DFT results

PBEsol+DMFT at 600 K, paramagnetic gives CdI2-type TiCl2 [P-3m1] (double counting: following, kelvin: 600) a paramagnet's gap by DMFT of 1.3 eV, a paramagnet's largest lasting local moment along one axis by DMFT of 1.9 μB and a largest instantaneous local moment along one axis by DMFT of 2.08 μB.

PBEsol+DMFT at 600 K, paramagnetic predicts that hexagonal NiSe [P63/mmc] (double counting: following, kelvin: 600) has a paramagnet's gap by DMFT of 0.0 eV, a mass enhancement by DMFT of 1.5, an electronic heat capacity coefficient γ by DMFT, per formula unit of 4.8 mJ/(mol K²), a paramagnet's largest lasting local moment along one axis by DMFT of 0.2 μB and a largest instantaneous local moment along one axis by DMFT of 1.06 μB.

PBEsol+DMFT at 600 K, paramagnetic gives hexagonal yttrium manganate [P63cm, No. 185] (double counting: following, kelvin: 600) a paramagnet's gap by DMFT of 1.4 eV, a paramagnet's largest lasting local moment along one axis by DMFT of 3.9 μB and a largest instantaneous local moment along one axis by DMFT of 3.99 μB. Measurements on YMnO3 (hexagonal, P63cm) find an optical gap of 1.28 eV (single crystal, 298 K, absorption edge).

PBEsol+DMFT at 600 K with a fixed double counting, paramagnetic predicts that Rh2CoGe [I4/mmm, No. 139] (double counting: fixed, kelvin: 600) has a paramagnet's gap by DMFT of 0.0 eV, a mass enhancement by DMFT of 2.7, an electronic heat capacity coefficient γ by DMFT, per formula unit of 34.9 mJ/(mol K²), a paramagnet's largest lasting local moment along one axis by DMFT of 1.4 μB and a largest instantaneous local moment along one axis by DMFT of 1.80 μB.